Simulation summary

[r²SCAN with HSE06 band edges] CaZrV₂O₈ (No. 119), Va_{Ca} center (remark: further charges may be stable): zero phonon line (electron capture at charge +3) = 2.75 eV, relaxation energy (electron capture at charge +3) = 1.93 eV, mean phonon energy (electron capture at charge +3) = 44 meV, classical barrier to nonradiative capture (electron capture at charge +3) = 0.09 eV, emission peak if radiative (electron capture at charge +3) = 0.82 eV, emission width at 300 K (electron capture at charge +3) = 0.82 eV
[r²SCAN+rVV10 with HSE06 band edges] 2H-WS₂ (No. 194), Feᵢ center: zero phonon line (hole capture at charge 0) = 0.87 eV, relaxation energy (hole capture at charge 0) = 0.17 eV, mean phonon energy (hole capture at charge 0) = 40 meV, lower bound on the Huang Rhys factor (hole capture at charge 0) = 4.3, classical barrier to nonradiative capture (hole capture at charge 0) = 0.71 eV, emission peak if radiative (hole capture at charge 0) = 0.70 eV
[r²SCAN with HSE06 band edges] orthorhombic ZnGeN2 (Pna21), C on N's site, site 4a at 0.1 0.14 0.39: zero phonon line (electron capture at charge 0) = 1.83 eV, relaxation energy (electron capture at charge 0) = 0.50 eV, mean phonon energy (electron capture at charge 0) = 59 meV, lower bound on the Huang Rhys factor (electron capture at charge 0) = 8.4, classical barrier to nonradiative capture (electron capture at charge 0) = 0.90 eV, emission peak if radiative (electron capture at charge 0) = 1.33 eV
[r²SCAN with HSE06 band edges] B-type Dy₂O₃, N_{O} center, 2a position with (x, y, z) = (0, 0, 0) (remark: further charges may be stable): zero phonon line (electron capture at charge 0) = 3.52 eV
[r²SCAN+rVV10 with HSE06 band edges] ZnAl2Te4 (I-4), Te on Al's site, site 2b at 0 0 0.5 (remark: further charges may be stable): zero phonon line (hole capture at charge -1) = 1.30 eV, relaxation energy (hole capture at charge -1) = 0.23 eV, mean phonon energy (hole capture at charge -1) = 21 meV, lower bound on the Huang Rhys factor (hole capture at charge -1) = 10.9, classical barrier to nonradiative capture (hole capture at charge -1) = 1.24 eV, emission peak if radiative (hole capture at charge -1) = 1.07 eV
[r²SCAN with HSE06 band edges] BeZnSi₂As₄ (No. 82), Si_{Be} center (remark: further charges may be stable): zero phonon line (hole capture at charge +1) = 1.12 eV, relaxation energy (hole capture at charge +1) = 0.25 eV, mean phonon energy (hole capture at charge +1) = 34 meV, lower bound on the Huang Rhys factor (hole capture at charge +1) = 7.4, classical barrier to nonradiative capture (hole capture at charge +1) = 0.73 eV, emission peak if radiative (hole capture at charge +1) = 0.86 eV
[r²SCAN with HSE06 band edges] YWN₃ (No. 11), Yᵢ center: zero phonon line (hole capture at charge +2) = 1.75 eV, relaxation energy (hole capture at charge +2) = 0.22 eV, emission peak if radiative (hole capture at charge +2) = 1.53 eV, emission width at 300 K (hole capture at charge +2) = 0.25 eV
[r²SCAN with HSE06 band edges] Cu2MgSnSe4 (I-4), Sn on Mg's site (remark: further charges may be stable): zero phonon line (hole capture at charge +1) = 0.59 eV, relaxation energy (hole capture at charge +1) = 0.27 eV, mean phonon energy (hole capture at charge +1) = 18 meV, lower bound on the Huang Rhys factor (hole capture at charge +1) = 15.2, classical barrier to nonradiative capture (hole capture at charge +1) = 0.10 eV, emission peak if radiative (hole capture at charge +1) = 0.32 eV
[r²SCAN+rVV10 with HSE06 band edges] CdZnTe₂ (No. 8), Cdᵢ center: zero phonon line (hole capture at charge 0) = 1.00 eV, relaxation energy (hole capture at charge 0) = 0.21 eV, mean phonon energy (hole capture at charge 0) = 17 meV, lower bound on the Huang Rhys factor (hole capture at charge 0) = 12.1, classical barrier to nonradiative capture (hole capture at charge 0) = 0.76 eV, emission peak if radiative (hole capture at charge 0) = 0.79 eV
[r²SCAN with HSE06 band edges] NaLi₃SiO₄ (No. 88), Oᵢ center: zero phonon line (electron capture at charge 0) = 3.44 eV
[r²SCAN with HSE06 band edges] LiPrO₂ (No. 14), Vac_{Li} center (remark: further charges may be stable): zero phonon line (electron capture at charge 0) = 4.19 eV, relaxation energy (electron capture at charge 0) = 1.04 eV, mean phonon energy (electron capture at charge 0) = 44 meV, lower bound on the Huang Rhys factor (electron capture at charge 0) = 23.7, classical barrier to nonradiative capture (electron capture at charge 0) = 2.39 eV, emission peak if radiative (electron capture at charge 0) = 3.15 eV
[r²SCAN with HSE06 band edges] Sc₁₁Nb₃O₂₄ (No. 1), W_{Nb} center, 1a position with (x, y, z) = (0.51, 0.32, 0.65) (remark: further charges may be stable): zero phonon line (hole capture at charge 0) = 3.55 eV, relaxation energy (hole capture at charge 0) = 0.93 eV, mean phonon energy (hole capture at charge 0) = 82 meV, lower bound on the Huang Rhys factor (hole capture at charge 0) = 11.4, emission peak if radiative (hole capture at charge 0) = 2.62 eV
[r²SCAN with HSE06 band edges] SrGa₂O₄ (No. 14), Li_{Sr} center, 4e Wyckoff site, (x, y, z) = (0.46, 0.74, 0.15): zero phonon line (electron capture at charge 0) = 3.23 eV, relaxation energy (electron capture at charge 0) = 1.61 eV, mean phonon energy (electron capture at charge 0) = 49 meV, lower bound on the Huang Rhys factor (electron capture at charge 0) = 33.0, classical barrier to nonradiative capture (electron capture at charge 0) = 0.41 eV, emission peak if radiative (electron capture at charge 0) = 1.62 eV
[r²SCAN with HSE06 band edges] tetragonal SiS₂ (No. 122), F_{S} center: zero phonon line (electron capture at charge +1) = 2.16 eV, relaxation energy (electron capture at charge +1) = 1.75 eV, mean phonon energy (electron capture at charge +1) = 15 meV, lower bound on the Huang Rhys factor (electron capture at charge +1) = 117.0, classical barrier to nonradiative capture (electron capture at charge +1) = 0.02 eV
[r²SCAN with HSE06 band edges] orthorhombic MgGeN2 (Pna21), Mg vacancy: zero phonon line (electron capture at charge -1) = 2.07 eV, relaxation energy (electron capture at charge -1) = 0.65 eV, mean phonon energy (electron capture at charge -1) = 64 meV, lower bound on the Huang Rhys factor (electron capture at charge -1) = 10.2, classical barrier to nonradiative capture (electron capture at charge -1) = 0.78 eV, emission peak if radiative (electron capture at charge -1) = 1.42 eV
[r²SCAN+rVV10 with HSE06 band edges] MgInAlTe₄ (No. 82), Sc_{Mg} center: zero phonon line (hole capture at charge 0) = 1.67 eV, relaxation energy (hole capture at charge 0) = 0.13 eV, emission peak if radiative (hole capture at charge 0) = 1.54 eV, emission width at 300 K (hole capture at charge 0) = 0.20 eV